Calculated properties

ordered Hf0.5Ti0.5Se2 in I41/amd by MACE-MPA-0+D3(BJ) (machine-learned potential) => unit-cell volume (24 atoms) 620.0 Å³, volume per atom 25.83 Å³
LaAl3C3 in R3m by r²SCAN => unit cell volume (hexagonal axes, 21 atoms) 284.8 Å³
RhLiNa2H6 in Fm-3m by mBEEF => unit cell volume (Z = 4) 376.1 Å³, volume per atom 9.402 Å³
Bi4Y3La2Sb in Imm2 by GGA-PBEsol => unit-cell volume (20 atoms) 639.0 Å³, volume per atom 31.95 Å³
SnCdAg2S3Se in Cm by GGA-PBEsol => unit cell volume (16 atoms) 392.7 Å³
ordered HgS0.25Te0.75 in R3m by PET-MAD-S 1.6 (machine-learned potential) => cell volume V (hexagonal axes) 795.5 Å³, number of atoms in the cell 24, volume per atom 33.14 Å³
Tl2Sn2S3 in C2/m by GGA-PBEsol => unit cell volume 360.6 Å³, number of formula units Z 2
GaAlCo4La4 in C2 by PET-OMat-S (machine-learned potential) => unit cell volume 409.5 Å³, number of formula units Z 2
BeLiN in Pnma by r²SCAN+rVV10 => unit cell volume (Z = 4) 103.4 Å³, volume per atom 8.620 Å³
ScYLi2O4 in P21/m by r²SCAN => unit-cell volume (Z = 2) 180.6 Å³
MoMnCo2O8 in C2/m by PBE+U => unit cell volume 591.4 Å³, number of formula units Z 4, volume per atom 12.32 Å³
SiGe3 in C2/m by GFN1-xTB (tight binding) => unit cell volume 379.6 Å³, number of formula units Z 4
NpAcK2Se4 in P2/m by r²SCAN+rVV10 => unit-cell volume 257.3 Å³, number of atoms in the cell 8
AlBiO3 in Cm by rev-vdW-DF2 => cell volume 118.9 Å³, number of formula units Z 2
L12 AgPt3 in Pm-3m by HISS => unit cell volume (Z = 1) 61.65 Å³
Sc4As3Se in Pm-3m by r²SCAN => volume of the conventional unit cell 163.9 Å³, number of atoms in the cell 8, volume per atom 20.49 Å³
ordered Ge0.25Si0.75 in P-3m1 by GGA-PBEsol => cell volume V (8 atoms) 164.9 Å³
Ag4Mn in P-3m1 by GGA-PBE => volume of the conventional unit cell (5 atoms) 86.25 Å³, volume per atom 17.25 Å³
NbS in P-6m2 by HSE => unit cell volume 30.51 Å³, number of formula units Z 1
Sc2VAlN in P4/mmm by MS2 => volume of the conventional unit cell 77.87 Å³, number of atoms in the cell 5
WAlO4 in C2/m by r²SCAN+rVV10 => unit cell volume (Z = 4) 236.2 Å³
ordered PbS0.75Te0.25 in R3m by r²SCAN => unit-cell volume (hexagonal axes, 24 atoms) 809.9 Å³
ZrTl4Te4 in P-1 by GGA-PBEsol => cell volume V 286.0 Å³, number of atoms in the cell 9, volume per atom 31.78 Å³
Mn2ScB2 in I4/mmm by r²SCAN => conventional cell volume (Z = 2) 110.2 Å³
RhBiF6 in R-3 by r²SCAN => conventional cell volume (hexagonal axes) 354.0 Å³, number of atoms in the cell 24
InKF3 in C2/m by r²SCAN => cell volume (Z = 4) 369.8 Å³
ordered Cd0.5Hg0.5Se0.25Te0.125S0.625 in Cm by SevenNet-0+D3(BJ) (machine-learned potential) => unit cell volume 880.1 Å³, number of atoms in the cell 32
β-MnTe2O5 by r²SCAN+U => unit-cell volume 497.0 Å³, number of atoms in the cell 32
1T-HfSe2 in P-3m1 by SCAN+rVV10 => unit cell volume 74.95 Å³, number of formula units Z 1, volume per atom 24.98 Å³
Na2Hg(OH)2 in I4/mmm by r²SCAN+rVV10 => unit cell volume (Z = 2) 207.5 Å³, volume per atom 14.82 Å³
InCuNiPd in P-1 by r²SCAN => volume of the unit cell 56.43 Å³, number of formula units Z 1
ordered Mg0.5Cd0.25Zn0.25O in P4mm by GGA-PBEsol => unit cell volume (8 atoms) 84.73 Å³